Compound & Symmetry & Theory & Result \\
\hline
trigonal Ge1 O48 Pt7 Sr8 Te8 & P312 & r²SCANh & conventional cell volume 1009 Å³; number of formula units Z 1 \\
C11b NbSi2 & I4/mmm & LDA & conventional cell volume 85.90 Å³; number of atoms in the cell 6; volume per atom 14.32 Å³ \\
Ba3Sr3SnGeO2 & R-3m & AM05 & unit-cell volume (hexagonal axes) 856.3 Å³; number of formula units Z 3; volume per atom 28.54 Å³ \\
orthorhombic KMg2ReN4 (potassium magnesium rhenium nitride) & Pmn2_1 & r²SCAN & volume of the conventional unit cell 234.4 Å³; number of formula units Z 2 \\
orthorhombic ordered Sn0.25Si0.75O2 & Pmmm & AM05 & volume of the conventional unit cell (12 atoms) 108.0 Å³; volume per atom 9.002 Å³ \\
tetragonal MgTiIrPt intermetallic & I-4m2 & r²SCAN & cell volume V (Z = 2) 120.1 Å³ \\
triclinic Ag2 As1 Se4 Sn1 & P1 & GGA-PBEsol & unit cell volume (8 atoms) 173.8 Å³ \\
tetragonal Nb7Mo intermetallic & P4/mmm & r²SCAN & unit cell volume 141.2 Å³; number of formula units Z 1 \\
cubic C3 Hf4 N1 & Pm-3m & GGA-PBE & unit cell volume 99.31 Å³; number of atoms in the cell 8; volume per atom 12.41 Å³ \\
tetragonal Ba2CoLiN (barium cobalt lithium nitride) & P4/mmm & LDA & volume of the conventional unit cell 112.1 Å³; number of atoms in the cell 5; volume per atom 22.43 Å³ \\
tetragonal AuIn intermetallic & P4/mmm & MACE-MPA-0 (machine-learned potential) & unit cell volume 42.26 Å³; number of atoms in the cell 2 \\
trigonal AgFeInF6 (silver iron indium fluoride) & P321 & PBE+U & unit-cell volume 403.4 Å³; number of atoms in the cell 27 \\